PaSc2Co2 (space group Immm) / DFT-r2SCAN / wavelength (dip in reflectance) 450 nm / reflectance (dip in reflectance) 51 %
tetragonal Ga2CuPdY (space group I-4m2, No. 119) / DFT-r2SCAN / wavelength (dip in reflectance) 450 nm / reflectance (dip in reflectance) 32 %
Au3InSn2 (space group I4/mmm) / DFT-r2SCAN / wavelength (dip in reflectance) 720 nm / reflectance (dip in reflectance) 80 %
Y2Ru (space group I4/mcm) / DFT-r2SCAN / wavelength (dip in reflectance) 650 nm / reflectance (dip in reflectance) 48 %
tetragonal Ga2Zn2Ca (space group I4/mmm, No. 139) / DFT-r2SCAN / wavelength (dip in reflectance) 460 nm / reflectance (dip in reflectance) 52 %
tetragonal Zn4Pd4Mg5 (space group I4/m, No. 87) / DFT-r2SCAN / wavelength (dip in reflectance) 510 nm / reflectance (dip in reflectance) 65 %
hexagonal GaPdCa (space group P-62m, No. 189) / DFT-r2SCAN / wavelength (dip in reflectance) 410 nm / reflectance (dip in reflectance) 38 %
cubic ZnAuCuMn (space group F-43m, No. 216) / DFT-r2SCAN / wavelength (dip in reflectance) 430 nm / reflectance (dip in reflectance) 30 %
tetragonal CoMnCaP2 (space group I-4m2, No. 119) / DFT-r2SCAN / wavelength (dip in reflectance) 480 nm / reflectance (dip in reflectance) 34 %
orthorhombic AgPdSc (space group Cmcm, No. 63) / DFT-r2SCAN / wavelength (dip in reflectance) 400 nm / reflectance (dip in reflectance) 36 %
La4Pd12Al (space group Im-3m) / DFT-r2SCAN / wavelength (dip in reflectance) 660 nm / reflectance (dip in reflectance) 44 %
tetragonal Mn2SrSi2 (space group I4/mmm, No. 139) / DFT-r2SCAN / wavelength (dip in reflectance) 410 nm / reflectance (dip in reflectance) 42 %
hexagonal FeHo6Sb2 (space group P-62m, No. 189) / r2SCAN+rVV10 / wavelength (dip in reflectance) 460 nm / reflectance (dip in reflectance) 36 %
orthorhombic Pd3Sr2Sb3 (space group Immm, No. 71) / r2SCAN+rVV10 / wavelength (dip in reflectance) 550 nm / reflectance (dip in reflectance) 39 %
tetragonal PtPd3Ba2Sb4 (space group P-4m2, No. 115) / DFT-r2SCAN / wavelength (dip in reflectance) 520 nm / reflectance (dip in reflectance) 31 %
trigonal Ga2In2Pt4Ba3 (space group P-3m1, No. 164) / DFT-r2SCAN / wavelength (dip in reflectance) 420 nm / reflectance (dip in reflectance) 40 %
orthorhombic Pt2Mn (space group Cmcm, No. 63) / DFT-r2SCAN / wavelength (dip in reflectance) 390 nm / reflectance (dip in reflectance) 55 %
orthorhombic ZrY3N4 (space group Cmmm, No. 65) / DFT-r2SCAN / wavelength (dip in reflectance) 650 nm / reflectance (dip in reflectance) 1 %
rhombohedral Pd8La3Ca (space group R3m, No. 160) / DFT-r2SCAN / wavelength (dip in reflectance) 520 nm / reflectance (dip in reflectance) 48 %
tetragonal ZnIrRhNb (space group I-4m2, No. 119) / DFT-r2SCAN / wavelength (dip in reflectance) 580 nm / reflectance (dip in reflectance) 53 %
Y2Mg3Cu (space group R-3m) / DFT-r2SCAN / wavelength (dip in reflectance) 440 nm / reflectance (dip in reflectance) 43 %
hexagonal Ga5Mo (space group P6322, No. 182) / DFT-r2SCAN / wavelength (dip in reflectance) 740 nm / reflectance (dip in reflectance) 55 %
hexagonal AuNb4C2O (space group P-6m2, No. 187) / DFT-r2SCAN / wavelength (dip in reflectance) 460 nm / reflectance (dip in reflectance) 48 %
orthorhombic Zn5Cu5Ca2 (space group Pmmm, No. 47) / DFT-r2SCAN / wavelength (dip in reflectance) 390 nm / reflectance (dip in reflectance) 42 %
orthorhombic IrCo2Ti6 (space group Immm, No. 71) / DFT-r2SCAN / wavelength (dip in reflectance) 400 nm / reflectance (dip in reflectance) 54 %
tetragonal Sn4Ni8CaSr (space group I422, No. 97) / DFT-r2SCAN / wavelength (dip in reflectance) 460 nm / reflectance (dip in reflectance) 37 %
Y4Au2In5 (space group P2/m) / DFT-r2SCAN / wavelength (dip in reflectance) 440 nm / reflectance (dip in reflectance) 50 %
tetragonal Sn5AuAs4 (space group I4/mmm, No. 139) / DFT-r2SCAN / wavelength (dip in reflectance) 650 nm / reflectance (dip in reflectance) 72 %
hexagonal Al5InCa3Ba2 (space group P-6m2, No. 187) / DFT-r2SCAN / wavelength (dip in reflectance) 670 nm / reflectance (dip in reflectance) 48 %
trigonal Al8Sr3Ba (space group P3m1, No. 156) / DFT-r2SCAN / wavelength (dip in reflectance) 540 nm / reflectance (dip in reflectance) 55 %
ScNiRuSn (space group F-43m) / DFT-r2SCAN / wavelength (dip in reflectance) 400 nm / reflectance (dip in reflectance) 36 %
trigonal Ti3AgS6 (space group P-31c, No. 163) / DFT-r2SCAN / wavelength (dip in reflectance) 400 nm / reflectance (dip in reflectance) 24 %